Computed values

r2SCAN+rVV10 run on monoclinic Sn₂Zn₂SbP₃ (#5) finished: a-axis lattice thermal conductivity at room temperature (r2SCAN, phonon BTE) = 17.86 W/m·K, b-axis lattice thermal conductivity at room temperature from the Boltzmann transport equation with r2SCAN = 17.55 W/m·K, phonon thermal conductivity along the c axis at room temperature from r2SCAN Boltzmann transport calculations = 19.96 W/m·K, phonon mean free path at 50% cumulative lattice thermal conductivity at room temperature (BTE, r2SCAN) = 228.5 nm, directionally averaged lattice thermal conductivity κl at room temperature for a monoisotopic composition (Peierls–Boltzmann equation, r2SCAN) = 19.73 W/m·K, 4-phonon to total scattering rate ratio τ_4ph⁻¹/τ_tot⁻¹ for heat-carrying modes at room temperature (r2SCAN with dispersion correction) = 14.1 %
r2SCAN run on monoclinic AlTaGe (#15) finished: bulk resistivity times mean free path along the axis where the product is largest = 17.8 ×10⁻¹⁶ Ω m²
r2SCAN+rVV10 run on CrAsSe4 (C2/m) finished: wavenumber shift per unit pressure of the highest-lying mode = 1.5 cm-1/GPa, γi of the highest-frequency mode = 0.12, incompressibility = 23 GPa
r2SCAN run on trigonal SnBa₃Ge₂O₈ (#164) finished: in-plane (ab) hole effective mass = 1.7 m_e, hole effective mass along c = 7.4 m_e
WC run on trigonal diindium selenide (#164) finished: mean density of states in a window of roughly ±0.2 eV centred on EF = 0.304 states/eV per atom, average Fermi velocity = 7.968 10⁵ m/s
r2SCAN run on tetragonal Ga₂PtSc₂ (#127) finished: density of states at the Fermi level = 0.55 per eV per atom
r2SCAN run on monoclinic Rb₃VO₈C (#8), at T = 300 K finished: κL,a = 0.67 W/m·K, b-axis lattice thermal conductivity = 0.75 W/m·K, κ_lat (c axis) = 0.89 W/m·K
r2SCAN with HSE06's shift run on a-Ge₀.₄₇Se₀.₂₉Te₀.₁₅Sb₀.₀₉ (remark: a learned potential made the glass; this method failed a lab check: Tauc gap, between like materials) finished: calculated Tauc gap energy ET = 0.567 eV
r2SCAN run on orthorhombic IrTi₃ (#71) finished: lowest q = 0 optical phonon frequency ν_opt (minus sign if imaginary) = 150.1 cm⁻¹
r2SCAN+rVV10 with HSE06 band edges run on monoclinic Tc₃Se₄I (#14), H interstitial, at the defect's most favorable μ limit finished: formation energy ΔEf with the Fermi level at the center of the bandgap = 1.72 eV
r2SCAN run on trigonal Bi₄Mg₅Ba (#164) finished: net magnetization = 0.0 μB/atom
LDA run on orthorhombic In₂ScS₄ (#74), shear strain of +3% between the [100] and [001] directions finished: calculated VBM–CBM gap = 0.0 eV
r2SCAN with HSE06 band edges run on MgZnO2 (Pmc21), Li on Mg's site, in the growth that favours it most (remark: further charges may be stable) finished: formation energy in the +1 charge state with the Fermi level at the valence band maximum = 1.65 eV, formation energy in the 0 charge state with the Fermi level at the valence band maximum = 1.42 eV, formation energy in the -1 charge state with the Fermi level at the valence band maximum = 2.63 eV
r2SCAN + spin-orbit coupling run on orthorhombic AgYSrTe₂S (#63), hole carriers (remark: The undoped crystal's own electrons and holes change the coefficient by 10 μV/K or more up to 10¹⁸ per cm³ at 900 K, and the second set's often at heavier doping and lower temperature too. Those values hang on the gap, and on giving electrons and holes the same relaxation time. r2SCAN usually makes a gap too narrow. HSE06 gives these bands a gap of 1.39 eV) finished: maximum S²σ/τ at room temperature = 7.3 ×10¹⁰ W/(m K² s), maximum S²σ/τ at 600 K = 17 ×10¹⁰ W/(m K² s), maximum S²σ/τ at 900 K = 26 ×10¹⁰ W/(m K² s)
r2SCAN run on tetragonal Co₂NbMg (#123) finished: bare Drude plasma energy = 3.34 eV, minimum Drude plasma frequency over polarization directions = 1.94 eV, energy of the lowest-lying plasmon = 14.35 eV, αs (opaque sample) = 47 %, visible light transmittance of a 10 nm film = 20 %, hyperbolic bandwidth = 0.00 eV
EAM (force field) run on monoclinic AgCu₂ (#12) finished: Debye temperature from elastic constants = 268.9 K
r2SCAN+rVV10 with HSE06 band edges run on monolayer BiOI contacted by Cu(110) (remark: this method failed a lab check: a barrier's change between two contacts, against spectra) finished: Schottky barrier Φp = 2.68 eV
r2SCAN run on VFe4Ni3 (Immm) finished: 11 component of the elastic stiffness tensor in Voigt notation = 211 GPa, 12 component of the elastic stiffness tensor in Voigt notation = 193 GPa, 13 component of the elastic stiffness tensor in Voigt notation = 148 GPa, 22 component of the elastic stiffness tensor in Voigt notation = 270 GPa, 23 component of the elastic stiffness tensor in Voigt notation = 114 GPa, 33 component of the elastic stiffness tensor in Voigt notation = 263 GPa
HSE06 run on hexagonal PdNbGe (#189), neutral Nb-site vacancy, 27 atoms per supercell, pure elements as reference (remark: doubtful: it includes the strain energy of another functional's geometry) finished: formation enthalpy = 1.3 eV
r2SCAN run on monoclinic Rh₅Si₄ (#11) finished: ΔEf = -0.7 eV per atom
r2SCAN run on Ca2Rh (C2/m) finished: shortest Rh–Rh bond length = 2.64 Å, Ca–Rh nearest-neighbor distance = 2.84 Å
r2SCAN run on Cs4TlI3Cl2 (P1) finished: V/N = 50 Å3/atom
r2SCAN with HSE06 band edges run on RbDyO2 (R-3m), Dy vacancy finished: 0–0 transition energy for electron capture starting from charge state -2 = 3.06 eV, reorganization energy for electron capture by the q = -2 defect = 1.03 eV, ⟨ħω⟩ (e⁻ capture, initial q = -2) = 36 meV, lower bound to the Huang-Rhys S factor for electron capture at a centre in charge state -2 = 28.5, classical electron capture barrier for charge state -2 = 0.99 eV, luminescence band maximum for radiative capture of an electron by the defect with charge -2 = 2.02 eV
HSE06 run on BiCoPaO5 (C2/c) finished: largest absolute integrated magnetization in any Co atomic sphere = 2.49 μB